Crystal & Space group & Case & Theory & Remark & Result \\
\hline
glassy Si42.86N57.14 & - & iridium substituting for silicon, average over sites & hybrid DFT (HSE06) & this method missed its lab check in oxides; a learned potential made the glass & vertical charge transition level above the VBM, charge +1 to 0 1.66 eV; E_CBM − ε_vert(+1→0) 2.55 eV; vertical charge transition level above the VBM, charge 0 to -1 2.43 eV; E_CBM − ε_vert(0→-1) 1.78 eV; vertical charge transition level above the VBM, charge -1 to 0 0.84 eV; E_CBM − ε_vert(-1→0) 3.37 eV \\
P-3m1 Co2AlSi2(01-11) on Fd-3m ZrW2(100) & - & - & r²SCAN+rVV10 & - & interfacial work of separation 4.67 J/m²; shortest interatomic distance across the interface 2.39 Å; Φ(Co2AlSi2) − Φ(ZrW2) 0.51 eV \\
Y-Mg-Ni compound YMg11Ni & C2/m & - & DFT (r2SCAN) & - & Y 4d electron count per atom (filled states) 2.7; occupied Y 4d band centre relative to EF -1.16 eV; Ni 3d electron count per atom (filled states) 9.1; occupied Ni 3d band centre relative to EF -1.36 eV \\
Co2Pt2Cu & Imm2 & (110) surface, 8.5 Å film & hybrid DFT (HSE06) & doubtful: the run may have ended in a false, metastable or unconverged electronic or spin state & total magnetic moment per atom 0.95 μ_B/atom \\
magnesium zinc oxide MgZn3O4 & Pmn2_1 & neutral zinc vacancy, Zn-rich growth, Wyckoff site 4b at x = 0.25, y = 0.33, z = 0.5 & DFT (r2SCAN) & - & unrelaxed defect formation energy 6.96 eV; change in total magnetization 2 μ_B \\
strontium copper nitride Sr6CuN & C2/m & - & DFT (r2SCAN) & - & mean bond length between the Cu site and its 6 nearest neighbours 3.087 Å \\
Ca2YS3 & P-3m1 & - & mBEEF & - & electronic DOS in a window of about ±0.2 eV centered on the Fermi energy 0.231 states/eV per atom \\
CeNpPO & Cmc21 & - & r²SCAN+rVV10 & - & DOS at EF with SOC 0.90 per eV per atom \\
Ta-Nb-Al compound TaNbAl2 & P4/mmm & - & DFT (r2SCAN) & - & ε″ (interband, 3 eV) 13; ε″ (interband, 5 eV) 6.9 \\
magnesium carbide MgC2 & P4_2/mnm & - & MS2 & - & calculated electronic band gap 2.96 eV \\
Ta2MoOs & Fm-3m & - & MACE-MPA-0 (machine-learned potential) & - & bulk modulus B 346 GPa \\
silver mercury oxide AgHgO2 & P2_1/c & - & Meep, on r²SCAN+rVV10 & - & extinction ratio of the wire-grid polariser at a wavelength of 365 nm 10.5 dB; wire-grid transmittance T at λ = 365 nm 69 % \\
copper zinc tungsten arsenide CuZn2WAs4 & I-42m & - & DFT (r2SCAN) & - & lowest optical phonon frequency at Γ (imaginary shown as negative) 55.55 cm⁻¹ \\
U-Pd-Ga compound U2PdGa3 & P6_3/mmc & (10-10) slab & DFT (r2SCAN) & - & work function φ 3.20 eV \\
Sc2MgIn3 & Cmmm & - & DFT (r2SCAN) & - & ε″ (interband, 3 eV) 14; ε″ (interband, 5 eV) 8.8 \\
cobalt iron nitride CoFeN2 & P-4m2 & - & DFT (r2SCAN) & - & bulk modulus B 145 GPa \\